Computed values

With MVS, we obtain for B2 CoSi a total spin moment of 0.75 μB/formula unit. Calculations on ilmenite-type TiMnO3 with rev-vdW-DF2 (remark: in its own antiferromagnetic order) yield a magnetic moment of 0.00 μB/formula unit. With DFT-r2SCAN, we obtain for ZnNa2S2 [Ibam, no. 72] a net magnetic moment of 0.00 μB/formula unit. With DFT-r2SCAN, we obtain for CsBrCl4 [P6_3/mmc, no. 194] a total spin moment of 0.00 μB/formula unit.